Mo2AlB2 [P4/mbm], (210) surface / DFT (r2SCAN) / surface formation energy: 2.65 J/m2
tetragonal CaScPt2Al intermetallic [I-4m2, #119], (100) surface plane, 12.5 Å film / PET-MAD-S 1.6 (machine-learned potential) / surface formation energy: 1.24 J/m2
triclinic Mo2GdKO8(001), terminated by K over O / DFT (r2SCAN) / surface formation energy: 0.24 J/m2
YScAuAg [F-43m], (110) surface, 4.9 Å film / hybrid DFT (HSE06) (remark: doubtful: it includes the strain energy of another functional's geometry) / surface formation energy: 1.05 J/m2
monoclinic LaHo3S6 (lanthanum holmium sulfide) [P2_1/m, #11], (30-1) surface plane / DFT (r2SCAN) / surface formation energy: 0.62 J/m2
In2AlAs3 [Cmc21], (110) surface, 12.4 Å film / DFT (r2SCAN) / surface formation energy: 0.58 J/m2
monoclinic Cd6S5Te(100) [C2, #5], 12.6 Å film / Stillinger-Weber (force field) / surface formation energy: 0.87 J/m2
tetragonal Hf4MoGe3 (hafnium molybdenum germanide) [I4/mcm, #140], (112) surface plane / DFT (r2SCAN) / surface formation energy: 2.05 J/m2
Hf4Os3Au [Im-3m], (211) surface / DFT (r2SCAN) / surface formation energy: 2.31 J/m2
MgPt5Ag2 [I4/mmm], (100) surface, 7.9 Å film / vdW-DF3-opt1 (remark: doubtful: it includes the strain energy of another functional's geometry) / surface formation energy: 1.91 J/m2
tetragonal TiPd2 intermetallic [I4/mmm, #139], (001) surface plane, 17.2 Å film / hybrid DFT (HSE06) (remark: doubtful: it includes the strain energy of another functional's geometry) / surface formation energy: 1.72 J/m2
tetragonal Cs2HgSnSe4 (cesium mercury tin selenide) [I-42m, #121], (101) surface plane / DFT (r2SCAN) / surface formation energy: 0.24 J/m2
cubic Mg3Rh4Al intermetallic [Im-3m, #229], (110) surface plane / DFT (PBEsol) / surface formation energy: 1.86 J/m2
rhombohedral Sc2Fe3Co intermetallic [R-3m, #166], (01-12) surface plane / DFT (r2SCAN) / surface formation energy: 2.21 J/m2
hexagonal TaSn2 intermetallic [P6_422, #181], (0001) surface plane, 9.8 Å film / DFT (PBEsol) / surface formation energy: 1.44 J/m2
Nb5MoNiCuB6 [Cm], (201) surface, no spin / DFT (r2SCAN) / surface formation energy: 3.28 J/m2
tetragonal Ti4AgLaBa2O12(103) [I4/mmm, #139] / DFT (r2SCAN) / surface formation energy: 1.08 J/m2
orthorhombic Tl2S2Te(110) [Cmc2_1, #36], 17.8 Å film / DFT (r2SCAN) / surface formation energy: 0.20 J/m2
orthorhombic Ti4NiC2 (titanium nickel carbide) [Cmcm, #63], (001) surface plane, no spin / DFT (r2SCAN) / surface formation energy: 2.44 J/m2
orthorhombic Au3Cu intermetallic [Pmmm, #47], (110) surface plane, 4.1 Å film / PET-MAD-S 1.6 (machine-learned potential) / surface formation energy: 1.20 J/m2
HfO2 [P42/nmc], (101) surface, ending in O over O and 2 Hf / DFT (r2SCAN) / surface formation energy: 1.32 J/m2
Sr2Pd2Ag [P4/mbm], (100) surface, 11.1 Å film / TM (remark: doubtful: it includes the strain energy of another functional's geometry) / surface formation energy: 0.92 J/m2
orthorhombic WPt5 intermetallic [Cmmm, #65], (010) surface plane, 11.7 Å film / r2SCAN+SOC (remark: doubtful: it includes the strain energy of another functional's geometry) / surface formation energy: 1.79 J/m2
tetragonal HfNi8 intermetallic [I4/mmm, #139], (100) surface plane, 7.6 Å film / MS1 (remark: doubtful: it includes the strain energy of another functional's geometry) / surface formation energy: 2.35 J/m2
CaCuO2 [Cmmm], (111) surface, ending in half a plane of O over O and CaCu / DFT (r2SCAN) / surface formation energy: 0.98 J/m2
orthorhombic MoGe2 (molybdenum germanide) [Pnma, #62], (001) surface plane, terminated by Ge over Ge and Mo / DFT (r2SCAN) / surface formation energy: 1.70 J/m2
triclinic ScIn28Ga3O48 (scandium indium gallium oxide) [P-1, #2], (111) surface plane / DFT (r2SCAN) / surface formation energy: 1.03 J/m2
rhombohedral Sn5Te6 (tin telluride) [R-3m, #166], (01-12) surface plane, terminated by half a plane of Sn over Sn, Te, Te, Te, Sn, Sn and Te / r2SCAN+rVV10 / surface formation energy: 0.43 J/m2
hexagonal LaSeF(11-20) [P6_3/mmc, #194], 8.4 Å film / TPSS (remark: doubtful: it includes the strain energy of another functional's geometry) / surface formation energy: 0.69 J/m2
SrNi2GeAs [I4mm], (102) surface, no spin / DFT (r2SCAN) / surface formation energy: 0.90 J/m2
orthorhombic LaNiGa2 intermetallic [Cmmm, #65], (131) surface plane, terminated by Ni over Ga / DFT (r2SCAN) / surface formation energy: 1.13 J/m2
hexagonal La5Ge3C(21-32) [P6_3/mcm, #193] / DFT (r2SCAN) / surface formation energy: 0.84 J/m2